DFT results

## NbSSe [P-3m1]
PBE+D3(BJ) results
cell volume: 119.7 Å³
number of formula units Z: 2
volume per atom: 19.96 Å³

## ZrSiC2 [R3m]
PET-MAD-S 1.6 (machine-learned potential) results
cell volume (hexagonal axes, 12 atoms): 160.8 Å³
volume per atom: 13.40 Å³

## alpha-Ti(HPO4)2·H2O
r2SCAN+rVV10 results
cell volume: 629.1 Å³
number of formula units Z: 4
volume per atom: 9.830 Å³

## Ga2WN4 [Fd-3m]
r2SCAN meta-GGA results
cell volume: 602.6 Å³
number of atoms in the cell: 56
volume per atom: 10.76 Å³

## FeSiB [C2/m]
r2SCAN meta-GGA results
cell volume (12 atoms): 119.9 Å³

## Hf2Zr2Co2In5 [P2/m]
r2SCAN meta-GGA results
cell volume (11 atoms): 220.7 Å³

## Pd2SbTe [P-6m2]
r2SCAN meta-GGA results
cell volume (4 atoms): 85.04 Å³

## ZrRuP2 [Cm]
r2SCAN+rVV10 results
cell volume (Z = 6): 393.4 Å³

## BaPrAlTiO6 [P2_1/m]
r2SCAN meta-GGA results
cell volume: 234.2 Å³
number of atoms in the cell: 20
volume per atom: 11.71 Å³

## Hf4CuZn [P4/mcc]
r2SCAN meta-GGA results
cell volume (Z = 2): 225.6 Å³
volume per atom: 18.80 Å³

## Ba3SnO4 [I4/mmm]
r2SCAN meta-GGA results
cell volume (Z = 2): 316.7 Å³

## CsSb4O6I [P6/mmm]
r2SCAN+rVV10 results
cell volume (Z = 1): 277.7 Å³